At the PBE level, Tl4GaCl5 (No. 79) shows a computed minimum direct energy gap of 2.44 eV. According to r2SCAN, BaReO3Cl3 (P21) has an atomic volume of 22.6 Å^3/atom.